First-principles data

formula & symmetry & functional & remark & result \\
\hline
orthorhombic Ag₂HgSiSe₂S₂ & Pmn2₁, #31 & r2SCAN+rVV10 & - & unit cell volume 377.0 Å³; number of atoms in the cell 16 \\
tetragonal Sr₂IrH₅ & I4mm, #107 & MS1 & - & cell volume V 225.1 Å³; number of atoms in the cell 16 \\
rhombohedral Al₆P₅As & R3, #146 & DFT (PBE) & - & unit-cell volume (hexagonal axes, Z = 3) 765.9 Å³ \\
rock-salt CdTe & Fm-3m & DFT (PBE) & - & cell volume V (Z = 4) 230.2 Å³ \\
BaMg2PNO8 & P3 & rSCAN & - & cell volume 184.5 Å³; number of formula units Z 1; volume per atom 14.20 Å³ \\
monoclinic Ca₃Al₂As₄ & C2/c, #15 & DFT (r2SCAN) & - & cell volume V 870.8 Å³; number of formula units Z 4 \\
tetragonal Y₂AsN & P4/mmm, #123 & DFT (PBEsol) & - & unit cell volume 77.44 Å³; number of atoms in the cell 4 \\
tetragonal HfAgZn₆ & P4/mmm, #123 & DFT (PBEsol) & - & conventional cell volume 120.8 Å³; number of atoms in the cell 8 \\
tetragonal MgBePb₂P₄ & I-4, #82 & hybrid DFT (HSE06) & - & conventional cell volume (16 atoms) 371.6 Å³ \\
galena (lead(II) sulfide) & Fm-3m, #225 & DFT (r2SCAN) & - & cell volume V (Z = 4) 213.3 Å³ \\
face-centered cubic potassium metal & - & DFT (PBEsol) & - & unit-cell volume 244.7 Å³; number of atoms in the cell 4; volume per atom 61.19 Å³ \\
rhombohedral PbTiO₃ (PTO) & R-3c, #167 & SevenNet-l3i5 (machine-learned potential) & - & unit-cell volume (hexagonal axes, 30 atoms) 375.3 Å³ \\
MgCr2O4 & Fd-3m & DFT (PBEsol) & - & cell volume V (56 atoms) 570.6 Å³ \\
LaSbRu2O6 & R3 & DFT (PBE) & - & cell volume (hexagonal axes) 372.5 Å³; number of atoms in the cell 30 \\
La3Fe2RuCo6 & C2/m & DFT (PBEsol) & doubtful: it relaxed to a cell whose proportions differ from the given one's by over 8% & unit cell volume 415.5 Å³; number of formula units Z 2 \\
ScTe2Sb3Se & R3m & DFT (PBE) & - & unit cell volume (hexagonal axes) 618.2 Å³; number of atoms in the cell 21 \\
trigonal B₃AlIn₂N₆ & P31m, #157 & DFT (r2SCAN) & - & volume of the conventional unit cell (Z = 1) 116.6 Å³; volume per atom 9.717 Å³ \\
tetragonal LaPtAu₂ & I4/mmm, #139 & mBEEF & - & cell volume 161.1 Å³; number of formula units Z 2 \\
trigonal Ta₃NbCr₂N₆ & P3, #143 & SevenNet-0 (machine-learned potential) & - & unit cell volume 131.3 Å³; number of formula units Z 1 \\
tetragonal Ga₂Al₂B₃P₇ & I-4m2, #119 & PET-OMAD-S (machine-learned potential) & - & unit cell volume 452.3 Å³; number of atoms in the cell 28; volume per atom 16.15 Å³ \\
B2 cesium bromide & - & DFT (PBEsol) & - & unit cell volume (Z = 1) 76.59 Å³ \\
L12-ordered CoPd₃ & - & DFT (r2SCAN) & - & unit-cell volume (Z = 1) 56.96 Å³; volume per atom 14.24 Å³ \\
tetragonal BaCaBiF & P4/nmm, #129 & SOGGA & - & unit cell volume 233.2 Å³; number of atoms in the cell 8 \\
monoclinic HfZrNbTe₆ & Cm, #8 & PBE+D3(BJ) & - & cell volume V 486.4 Å³; number of atoms in the cell 18 \\
hexagonal TiPtSi & P-62m, #189 & DFT (r2SCAN) & - & unit cell volume (9 atoms) 133.5 Å³; volume per atom 14.83 Å³ \\
Ca6CeTe8 & Fm-3m & r2SCAN+rVV10 & - & cell volume V 2029 Å³; number of formula units Z 4 \\
rhombohedral CdMnSeTe & R-3m, #166 & DFT (PBE) & doubtful: it relaxed to a cell whose proportions differ from the given one's by over 8% & volume of the conventional unit cell (hexagonal axes, Z = 6) 588.0 Å³ \\
SnS & P21/m & rev-vdW-DF2 & - & conventional cell volume (Z = 2) 97.01 Å³ \\
CdZnO2 & P3m1 & MACE-MPA-0 (machine-learned potential) & - & volume of the unit cell 58.33 Å³; number of formula units Z 1 \\
Cr3Si-type V₃Ge & - & DFT (r2SCAN) & - & unit cell volume 106.2 Å³; number of atoms in the cell 8; volume per atom 13.27 Å³ \\
monoclinic ZnSnP₂ (zinc tin phosphide) & Cm, #8 & DFT (r2SCAN) & - & cell volume V (Z = 10) 904.0 Å³ \\
K3VF6 & C2/m & r2SCAN+U & - & conventional cell volume (Z = 2) 330.8 Å³ \\